Simulation summary

1. cubic GdNiSb, temp. 300 K: r2SCAN heat-carrier mean free path (median) 24 nm, median group velocity v_g of the heat carriers 2.4 km s⁻¹, median relaxation time τ of the heat carriers 10 ps
2. V5Ru6Pd (space group Immm): r2SCAN Curie point T_c 146 K, mean-field ordering temperature 168 K, asymptotic Curie temperature 158 K
3. NbPtAl (space group F-43m): PBEsol (remark: without LO-TO splitting) highest phonon wavenumber at q = 0 (without LO–TO splitting) 283 cm^-1
4. hexagonal titanium diboride (0001) grown on trigonal titanium diselenide (0001): r²SCAN+rVV10 interfacial work of separation 2.85 J m-2, shortest distance across the interface 2.42 Å, ΔΦ (TiB2 relative to TiSe2) -0.648 eV
5. AgTeO4 (space group P21/c): PBEsol+U ε_s 20.1
6. CaYGa4 (space group P6/mmm): r2SCAN d_NN(Ga–Ga) 2.42 Å, minimum Y–Ga interatomic distance 3.17 Å, minimum Ca–Ga interatomic distance 3.32 Å
7. CaLaPd8B2 (space group P6/mmm): r2SCAN heat of formation -0.66 eV atom⁻¹
8. Zr2InGa (space group P4/mmm): r2SCAN lowest ω_opt(Γ) (< 0 if imaginary) 96.88 cm^-1
9. Mg3ZrAg4 (space group P4/mmm): r2SCAN color coordinate L* 80, a* (CIELAB colour) 2, CIE b* -5, chroma in the CIE L*a*b* colour space 5
10. Y5Tl3 (space group P63/mcm), (10-11) face, terminated by Y over YTl: r2SCAN surface relaxation Δz of the outer Y atoms (relative to the slab center, outward positive) -0.52 Å
11. strontium hexafluoroplumbate (SrPbF6) (space group P312): PBEsol lowest ω_opt(Γ) (< 0 if imaginary) 54.83 cm^-1, mean clamped-ion dielectric constant 2.228, orientationally averaged refractive index in the long-wavelength limit 1.493, birefringence Δn (n_e − n_o) 0.032
12. ZrSn2O6 (space group P-31m), at 600 K: r2SCAN heat-carrier mean free path (median) 30 nm, median group velocity v_g of the heat carriers 3.3 km s⁻¹, median relaxation time τ of the heat carriers 7.5 ps
13. chloroform (CHCl3) (space group Pnma): r²SCAN+rVV10 calculated band-gap energy 4.99 eV
14. InCrCl6 (space group C2): r²SCAN+U+rVV10 largest sphere-integrated spin magnetic moment 2.74 Bohr magnetons
15. Ca8Sb5Te (space group I-4), Sn_Sb (site 1 of 2), 1/10 substitution: LAK (remark: doubtful: the average over energy may be far from the value at the Fermi level itself, and can even change the other way) density of states within about 0.4 eV of the Fermi energy 0.343 states/eV per atom
16. BeZnSi2As4 (space group I-4): r²SCAN + spin-orbit coupling intrinsic σ/τ along the a axis at 900 K 0.0032 ×10¹⁸ per Ω m s, σ_c/τ (undoped, 900 K) 0.0033 ×10¹⁸ per Ω m s
17. Gd2(C2O4)(HPO3)2·4H2O (space group P-1): r2SCAN m_e* at 4° from [011] 9.3 mₑ, effective electron mass at 5° to the a* axis 19 mₑ
18. RbLi3Zn4F12 (space group Im-3): r2SCAN hull distance 44 meV atom⁻¹, E_coh per atom 3.87 eV atom⁻¹, density 4.43 g/cc
19. La2PtZnIn (space group P21/m): r2SCAN principal component of the electric field gradient at the zinc site -3.83 ×10²¹ V/m², EFG asymmetry (Zn) 0.51, magnitude of C_Q(Zn) 11.3 MHz, maximum zinc nuclear quadrupole resonance (NQR) frequency 3.24 MHz, principal component of the electric field gradient at the indium site 2.91 ×10²¹ V/m², EFG asymmetry (In) 0.28
20. BaCu3GaS4 (space group P3221): r2SCAN incompressibility 71 GPa
21. Ca5B3O9F (space group Cm), +1.5% uniaxial strain along [010], other dimensions held: PBEsol lowest ω_opt(Γ) (< 0 if imaginary) 43.74 cm^-1, mean clamped-ion dielectric constant 2.974, orientationally averaged refractive index in the long-wavelength limit 1.725
22. ZrCoSn (space group Pnma): r2SCAN magnitude of C_Q(Co) 27.0 MHz, maximum cobalt nuclear quadrupole resonance (NQR) frequency 5.46 MHz, principal component of the electric field gradient at the tin site 11.2 ×10²¹ V/m², EFG asymmetry (Sn) 0.46
23. Rb4Cd3Br10 (space group I4/mmm): r²SCAN+rVV10 m_n* parallel to the (001) plane 0.26 mₑ, electron effective mass along the c axis 2.4 mₑ
24. HfNAt (space group Pmmn): r²SCAN shifted to the HSE06 gap + spin-orbit coupling a-axis refractive index at 589 nm 3.08, n_b(589 nm) 2.51, c-axis refractive index at 589 nm 2.61
25. La2YTl3Se6 (space group C2/m): M06-SX (remark: doubtful: it includes the strain energy of another functional's geometry) formation energy referenced to the R-3m phases of LaTlSe2 and YTlSe2 5.693 meV atom⁻¹
26. Hf3Fe3GaGe2 (space group P-62m): r2SCAN density 10.82 g/cc, decomposition energy (negative if stable) 21 meV atom⁻¹, E_coh per atom 5.34 eV atom⁻¹, DOS at E_F 0.53 per eV per atom
27. La2Pt4SbAs3 (space group P-4m2): r2SCAN magnitude of C_Q(Sb) 164 MHz, maximum antimony nuclear quadrupole resonance (NQR) frequency 49.2 MHz
28. SrCaNH (space group Imma): r2SCAN shear modulus (VRH average) 38.63 GPa, Young's modulus (Voigt–Reuss–Hill average) 92.90 GPa, formation energy referenced to the Fd-3m phases of Sr2NH and Ca2NH 21.05 meV atom⁻¹, Hill-averaged Poisson ratio 0.202, isotropic aggregate V_P 5.604 km s⁻¹, polycrystalline transverse sound velocity 3.423 km s⁻¹
29. Rb2Sb2Se3S (space group P1), Vac_Se, 1a site at (0.93, 0.46, 0.93): DD-RSH-CAM (remark: further charges may be stable) double donor level (+/2+) above E_v 0.94 eV, double donor level (+/2+) below E_c 1.71 eV, donor level (0/+) above E_v 1.22 eV, donor level (0/+) below E_c 1.44 eV
30. Mn3Au11 (space group C2/m): r2SCAN Mn 3d projected DOS at the Fermi level (states/eV per Mn atom) 0.27, Au 5d projected DOS at the Fermi level (states/eV per Au atom) 0.065
31. Cs2NbCl4F2 (space group I4/mmm): r²SCAN+rVV10 heat of formation -2.49 eV atom⁻¹
32. B2 VRu (space group Pm-3m), Fe substituting for V, 1 in 16: r2SCAN (remark: doubtful: the cells may be in different spin or electronic states, so their differences needn't come from the stated change) density of states within about 0.4 eV of the Fermi energy 0.954 states/eV per atom, spin polarization near E_F 51.52 %, total spin moment per cell 14.3 Bohr magnetons